Calculated properties

[r²SCAN] hexagonal Ga3IrTa2 in No. 194: modulus of the gallium nuclear quadrupole coupling e²Qq/h = 20.7 MHz, Ga NQR frequency ν_NQR (highest line) = 10.9 MHz
[r²SCAN] trigonal Sr2SF2 in No. 164: modulus of the sulfur nuclear quadrupole coupling e²Qq/h = 2.16 MHz, S NQR frequency ν_NQR (highest line) = 1.08 MHz, Vzz at the F nucleus = -0.92 ×10²¹ V/m², asymmetry parameter of the electric field gradient at F = 0.00
[r²SCAN] tetragonal Sn2IrRuSr in No. 129: modulus of the ruthenium nuclear quadrupole coupling e²Qq/h = 75.9 MHz, Ru NQR frequency ν_NQR (highest line) = 22.8 MHz
[r²SCAN] monoclinic PbLi2Na2O4 in No. 12: modulus of the lithium nuclear quadrupole coupling e²Qq/h = 0.106 MHz, Li NQR frequency ν_NQR (highest line) = 0.056 MHz, Vzz at the Pb nucleus = -23.0 ×10²¹ V/m², asymmetry parameter of the electric field gradient at Pb = 0.49